Calculated properties

Rb7H5Cl (Cmcm, orthorhombic) | r2SCAN+rVV10 | energy above the convex hull: 71 meV atom⁻¹ | E_coh: 1.94 eV atom⁻¹ | total DOS at the Fermi energy: 0.09 per eV per atom | γ_band: 2.7 mJ/(mol K²) | volumetric mass density: 2.53 g/cm³
Sc6MgZn5 (Immm, orthorhombic) | r2SCAN | energy above the convex hull: 12 meV atom⁻¹ | E_coh: 3.10 eV atom⁻¹ | total DOS at the Fermi energy: 0.77 per eV per atom | γ_band: 21.7 mJ/(mol K²) | volumetric mass density: 4.49 g/cm³
HfNiAl3 (Pnma, orthorhombic) | r2SCAN | energy above the convex hull: 72 meV atom⁻¹ | E_coh: 4.89 eV atom⁻¹ | total DOS at the Fermi energy: 0.36 per eV per atom | γ_band: 4.25 mJ/(mol K²) | volumetric mass density: 6.78 g/cm³ | E_form (SOC): -0.530 eV atom⁻¹
Ce3RhPt2InPb2 (Amm2, orthorhombic) | r2SCAN | energy above the convex hull: 0.0 meV atom⁻¹ | E_coh: 5.02 eV atom⁻¹ | total DOS at the Fermi energy: 1.08 per eV per atom | γ_band: 22.86 mJ/(mol K²) | volumetric mass density: 11.28 g/cm³ | E_form (SOC): -0.925 eV atom⁻¹
Ba2AuZn4Ge3 (P-4m2, tetragonal) | r2SCAN | energy above the convex hull: 29 meV atom⁻¹ | E_coh: 2.96 eV atom⁻¹ | total DOS at the Fermi energy: 0.34 per eV per atom | γ_band: 8.0 mJ/(mol K²) | volumetric mass density: 7.24 g/cm³ | E_form (SOC): -0.455 eV atom⁻¹
InTi4S8 (R-3m, rhombohedral) | r2SCAN | energy above the convex hull: 13 meV atom⁻¹ | E_coh: 4.87 eV atom⁻¹ | total DOS at the Fermi energy: 0.32 per eV per atom | γ_band: 9.9 mJ/(mol K²) | volumetric mass density: 3.36 g/cm³
Pd9InBi2 (P4/mmm) | r2SCAN | energy above the convex hull: 4 meV atom⁻¹ | E_coh: 3.99 eV atom⁻¹ | total DOS at the Fermi energy: 0.31 per eV per atom | γ_band: 8.9 mJ/(mol K²) | volumetric mass density: 12.29 g/cm³ | E_form (SOC): -0.296 eV atom⁻¹
CeMgRuRh (Pmmm, orthorhombic) | r2SCAN | energy above the convex hull: 35 meV atom⁻¹ | E_coh: 4.84 eV atom⁻¹ | total DOS at the Fermi energy: 0.47 per eV per atom | γ_band: 4.44 mJ/(mol K²) | volumetric mass density: 8.80 g/cm³
Tl2CdRuO6 (R3, rhombohedral) | r2SCAN | energy above the convex hull: 46 meV atom⁻¹ | E_coh: 3.84 eV atom⁻¹ | total DOS at the Fermi energy: 0.09 per eV per atom | γ_band: 2.1 mJ/(mol K²) | volumetric mass density: 9.10 g/cm³ | E_form (SOC): -0.957 eV atom⁻¹
BaLa5Sn3 (P63/mcm, hexagonal) | r2SCAN | energy above the convex hull: 40 meV atom⁻¹ | E_coh: 4.20 eV atom⁻¹ | total DOS at the Fermi energy: 0.70 per eV per atom | γ_band: 14.94 mJ/(mol K²) | volumetric mass density: 6.54 g/cm³ | E_form (SOC): -0.706 eV atom⁻¹
SrAgZn (P-6m2, hexagonal) | r2SCAN | energy above the convex hull: 10 meV atom⁻¹ | E_coh: 2.31 eV atom⁻¹ | total DOS at the Fermi energy: 0.57 per eV per atom | γ_band: 4.05 mJ/(mol K²) | volumetric mass density: 5.56 g/cm³
Mg2TiTaN4 (P2/m, monoclinic) | r2SCAN | energy above the convex hull: 37 meV atom⁻¹ | E_coh: 5.85 eV atom⁻¹ | total DOS at the Fermi energy: 0.25 per eV per atom | γ_band: 4.72 mJ/(mol K²) | volumetric mass density: 6.85 g/cm³ | E_form (SOC): -1.442 eV atom⁻¹
YRhAu2 (I4/mmm, tetragonal) | r2SCAN | energy above the convex hull: 20 meV atom⁻¹ | E_coh: 4.79 eV atom⁻¹ | total DOS at the Fermi energy: 0.28 per eV per atom | γ_band: 2.68 mJ/(mol K²) | volumetric mass density: 13.39 g/cm³ | E_form (SOC): -0.700 eV atom⁻¹
LuCu6O8 (Fm-3m, cubic) | r2SCAN | energy above the convex hull: 44 meV atom⁻¹ | E_coh: 4.61 eV atom⁻¹ | total DOS at the Fermi energy: 0.09 per eV per atom | γ_band: 3.3 mJ/(mol K²) | volumetric mass density: 5.86 g/cm³
Y6Si2SbSe3 (C2/m, monoclinic) | r2SCAN+rVV10 | energy above the convex hull: 30 meV atom⁻¹ | E_coh: 5.50 eV atom⁻¹ | total DOS at the Fermi energy: 0.18 per eV per atom | γ_band: 5.2 mJ/(mol K²) | volumetric mass density: 5.17 g/cm³ | E_form (SOC): -1.612 eV atom⁻¹
CaNiIrGa2 (I-4m2, tetragonal) | r2SCAN | energy above the convex hull: 26 meV atom⁻¹ | E_coh: 4.47 eV atom⁻¹ | total DOS at the Fermi energy: 0.42 per eV per atom | γ_band: 4.95 mJ/(mol K²) | volumetric mass density: 8.26 g/cm³ | E_form (SOC): -0.558 eV atom⁻¹
NaPtIrO6 (P-31c) | r2SCAN | energy above the convex hull: 66 meV atom⁻¹ | E_coh: 4.24 eV atom⁻¹ | total DOS at the Fermi energy: 0.40 per eV per atom | γ_band: 8.55 mJ/(mol K²) | volumetric mass density: 7.21 g/cm³ | E_form (SOC): -0.835 eV atom⁻¹
CaRu2Al2B (P4/mmm, tetragonal) | r2SCAN | energy above the convex hull: 38 meV atom⁻¹ | E_coh: 5.22 eV atom⁻¹ | total DOS at the Fermi energy: 0.36 per eV per atom | γ_band: 5.04 mJ/(mol K²) | volumetric mass density: 5.26 g/cm³
Y4In (I4/m, tetragonal) | r2SCAN | energy above the convex hull: 95 meV atom⁻¹ | E_coh: 3.98 eV atom⁻¹ | total DOS at the Fermi energy: 0.74 per eV per atom | γ_band: 8.70 mJ/(mol K²) | volumetric mass density: 5.18 g/cm³
La3IrGa (P-1, triclinic) | r2SCAN | energy above the convex hull: 59 meV atom⁻¹ | E_coh: 4.98 eV atom⁻¹ | total DOS at the Fermi energy: 0.74 per eV per atom | γ_band: 8.75 mJ/(mol K²) | volumetric mass density: 7.71 g/cm³ | E_form (SOC): -0.616 eV atom⁻¹
LaMg5Ni (Cmcm) | r2SCAN | energy above the convex hull: 7 meV atom⁻¹ | E_coh: 2.58 eV atom⁻¹ | total DOS at the Fermi energy: 0.35 per eV per atom | γ_band: 5.74 mJ/(mol K²) | volumetric mass density: 3.39 g/cm³
TaCr2Pt8 (Immm, orthorhombic) | r2SCAN | energy above the convex hull: 92 meV atom⁻¹ | E_coh: 5.93 eV atom⁻¹ | total DOS at the Fermi energy: 0.43 per eV per atom | γ_band: 11.1 mJ/(mol K²) | volumetric mass density: 17.59 g/cm³ | E_form (SOC): -0.414 eV atom⁻¹
TaFe2Pd9 (P4/mmm) | r2SCAN | energy above the convex hull: 3 meV atom⁻¹ | E_coh: 4.80 eV atom⁻¹ | total DOS at the Fermi energy: 0.26 per eV per atom | γ_band: 7.3 mJ/(mol K²) | volumetric mass density: 11.77 g/cm³ | E_form (SOC): -0.280 eV atom⁻¹
Cr2Ru2N (R-3m, rhombohedral) | r2SCAN | energy above the convex hull: 170 meV atom⁻¹ | E_coh: 5.05 eV atom⁻¹ | total DOS at the Fermi energy: 0.59 per eV per atom | γ_band: 6.95 mJ/(mol K²) | volumetric mass density: 9.45 g/cm³